Calculated properties

rhombohedral Zr2NbMo3 (R-3m) / HSE06 / cell volume V (hexagonal axes, Z = 3): 332.7 Å³
monoclinic CuSbCl4 (C2/m) / PET-OMat-S+D3(BJ) (machine-learned potential) / cell volume V: 294.2 Å³ / number of formula units Z: 2